DFT results

* La2PoTe (R-3m, #166): r²SCAN+rVV10 magnetic moment per formula unit 0.00 μB
* Fe5Si3 (P63/mcm): r²SCAN (remark: other calculations of this phase find no net moment) magnetic moment per formula unit 8.81 μB
* YBS3 (R32, #155): r²SCAN+rVV10 magnetic moment per formula unit 0.00 μB
* RuRhGa2 (Fm-3m, #225): r²SCAN magnetic moment per formula unit 0.00 μB
* CrPt4Ga2 (P-1): r²SCAN magnetic moment per formula unit 0.00 μB
* NiMoF6 (R-3, #148): PBEsol+SOC magnetic moment per formula unit 0.01 μB
* TlU2Se6 (Immm, #71): r²SCAN (remark: the magnetic order is undecided) magnetic moment per formula unit 0.00 μB
* Hg4Te3S (P-43m, #215): HSE06 magnetic moment per formula unit 0.00 μB
* Sr2TiMnO6 (P4/mmm, #123): LDA+U (remark: not the ground state) magnetic moment per formula unit 3.00 μB
* Ce2Ni21B6 (Fm-3m, #225): r²SCAN magnetic moment per formula unit 0.00 μB
* KFe2O4 (P-1): r²SCAN+U+rVV10 magnetic moment per formula unit 0.00 μB
* Ta2NbMn9 (P1, #1): r²SCAN magnetic moment per formula unit 4.24 μB
* Na2MnNiO3 (P212121, #19): r²SCAN magnetic moment per formula unit 0.00 μB
* B1 beryllium oxide: r²SCAN0 magnetic moment per formula unit 0.00 μB
* GaAl4N5 (P63mc, #186): r²SCAN magnetic moment per formula unit 0.00 μB
* magnesium thiochromite (MgCr2S4) (C2/m, #12): r²SCAN magnetic moment per formula unit 0.00 μB
* Sr2VNbO6 (P4/mmm, #123): LAK (remark: another spin order may be lower) magnetic moment per formula unit 2.0 μB
* V2O5·3H2O (C2): r²SCAN+rVV10 magnetic moment per formula unit 0.00 μB
* U6Be2Al (P6/mmm, #191): r²SCAN magnetic moment per formula unit 0.00 μB
* Sr3Si2O7 (I4/mmm, #139): PBE magnetic moment per formula unit 0.00 μB
* Li2MnF4 (Cmmm, #65): PBE magnetic moment per formula unit 0.00 μB
* LiSnBr3 (R3c, #161): r²SCAN+rVV10 magnetic moment per formula unit 0.00 μB
* Zr7B10N2 (R-3m, #166): r²SCAN magnetic moment per formula unit 0.00 μB
* chromium dinitride (CrN2) (P63/mmc, #194): r²SCAN magnetic moment per formula unit 0.00 μB
* YAlC (Cmcm): r²SCAN magnetic moment per formula unit 0.00 μB
* KMn2H7 (Cmmm, #65): HSE06 (remark: another spin order may be lower) magnetic moment per formula unit 8.0 μB
* LiTaTeO6 (R3, #146): r²SCAN magnetic moment per formula unit 0.00 μB
* Co2Pt2Al (C2/m, #12): PBEsol (remark: another spin order may be lower) magnetic moment per formula unit 3.27 μB
* K4SrI6 (R-3c, #167): r²SCAN+rVV10 magnetic moment per formula unit 0.00 μB
* ZnInI4Br (R3, #146): r²SCAN+U+rVV10 magnetic moment per formula unit 0.00 μB
* NaCo2CrS4 (R-3m, #166): r²SCAN magnetic moment per formula unit 0.00 μB
* Na3LiMn8O16 (Pm): PBE+U (remark: another spin order may be lower) magnetic moment per formula unit 28.0 μB